Simulation summary

r2SCAN+rVV10 with HSE06 band edges predicts that InP (110) (F-43m) covered by RbLaSe2 (10-11) (R-3m) has a valence-band edge of the film above that of the substrate of -0.782 eV and a conduction-band edge of the film above that of the substrate of 0.707 eV.

r2SCAN+rVV10 with HSE06 band edges predicts that K2O (111) (Fm-3m) covered by GaAs (110) (F-43m) has a valence-band edge of the film above that of the substrate of -0.47 eV and a conduction-band edge of the film above that of the substrate of -2.38 eV.

r2SCAN+rVV10 with HSE06 band edges gives Ga2O3 (100) (C2/m) covered by KSmS2 (10-14) (R-3m) (remark: 4f levels left out) a valence-band edge of the film above that of the substrate of 2.15 eV and a conduction-band edge of the film above that of the substrate of 1.07 eV.

r2SCAN+rVV10 with HSE06 band edges gives GdTaO4 (001) (P2/c) covered by CaF2 (110) (Fm-3m) (remark: 4f levels left out) a valence-band edge of the film above that of the substrate of -2.22 eV and a conduction-band edge of the film above that of the substrate of 1.67 eV.

r2SCAN+rVV10 with HSE06 band edges gives NaH (100) (Fm-3m) covered by RuSb2 (101) (Pnnm) a valence-band edge of the film above that of the substrate of 2.77 eV and a conduction-band edge of the film above that of the substrate of -1.61 eV.

r2SCAN+rVV10 with HSE06 band edges predicts that Rb2S (111) (Fm-3m) covered by Mg3Sb2 (10-11) (P-3m1) has a valence-band edge of the film above that of the substrate of 1.61 eV and a conduction-band edge of the film above that of the substrate of -0.83 eV.

r2SCAN+rVV10 with dielectric-dependent hybrid r2SCAN band edges gives CdZnTe2 (001) (P-4m2) [zincblende (100)] covered by CdTe (100) (F-43m), coincidence cell 4 (remark: not checked against measurements) a valence-band edge of the film above that of the substrate of -0.14 eV and a conduction-band edge of the film above that of the substrate of -0.33 eV.

r2SCAN+rVV10 with HSE06 band edges predicts that P-3m1 Mg3Sb2(0001) on C2/m As2Te3(001) has a valence-band edge of the film above that of the substrate of 0.23 eV and a conduction-band edge of the film above that of the substrate of 0.08 eV.

r2SCAN+rVV10 with HSE06 band edges gives NdS2 (011) (P2_1/c) covered by As2O5 (100) (P2_12_12_1) (remark: 4f levels left out) a valence-band edge of the film above that of the substrate of -2.85 eV and a conduction-band edge of the film above that of the substrate of -0.07 eV.

r2SCAN+rVV10 with HSE06 band edges gives BaMgF4 (010) (Cmc2_1) covered by CaMg2N2 (10-11) (P-3m1) a valence-band edge of the film above that of the substrate of 6.25 eV and a conduction-band edge of the film above that of the substrate of 0.0967 eV.